LiLaF₄ (I4₁/a) | DFT-r2SCAN | mean relative phonon linewidth at 300 K (r2SCAN): 3.0 % | maximum directional lattice thermal conductivity at 300 K from the Boltzmann transport equation with r2SCAN: 3.83 W m-1 K-1 | phonon mean free path at 50% cumulative lattice thermal conductivity at 300 K (BTE, r2SCAN): 31.4 nm | isotropic average of the lattice thermal conductivity tensor at 300 K without isotopic disorder (phonon Boltzmann equation, r2SCAN meta-GGA): 3.22 W m-1 K-1 | four-phonon contribution to the total scattering rate of heat-carrying phonons at 300 K (BTE, r2SCAN): 10 %